Simulation summary

crystal	space group	functional	result
MgGeO3	R3c, rhombohedral	r²SCAN+rVV10	conventional cell volume (hexagonal axes) 282.3 Å³; number of formula units Z 6
Al2AsSb	R3m, rhombohedral	PET-OMat-S (machine-learned potential)	conventional cell volume (hexagonal axes) 321.7 Å³; number of atoms in the cell 12
ThCr2Si2-type Co2ScSi2	-	r2SCAN	conventional cell volume (Z = 2) 133.9 Å³
Al3Ni2Nb	P4/mmm, tetragonal	r²SCAN+rVV10	conventional cell volume 79.56 Å³; number of atoms in the cell 6
CoSi2	I4/mmm	PET-OMat-S (machine-learned potential)	conventional cell volume 72.46 Å³; number of atoms in the cell 6
Ga2Au2Y	I4/mmm, tetragonal	r2SCAN	conventional cell volume 195.7 Å³; number of formula units Z 2
PtAgKF6	P312, trigonal	r2SCAN	conventional cell volume 157.1 Å³; number of formula units Z 1
AuRb	Pm-3m, cubic	PBE+D3	conventional cell volume 67.22 Å³; number of formula units Z 1
Ga3BP4	Amm2, orthorhombic	SCAN+rVV10	conventional cell volume (Z = 2) 284.5 Å³; volume per atom 17.78 Å³
V3TiGe2C2	P3m1, trigonal	r2SCAN	conventional cell volume 96.80 Å³; number of formula units Z 1; volume per atom 12.10 Å³
MnP-type PtGe	Pnma	HSE12s	conventional cell volume 129.4 Å³; number of formula units Z 4
PtHf4Si3	Pm, monoclinic	PBE	conventional cell volume 143.4 Å³; number of atoms in the cell 8